DFT results

CsAg2I3 in P21
functional: r2SCAN+rVV10
net magnetic moment: 0.00 μB per formula unit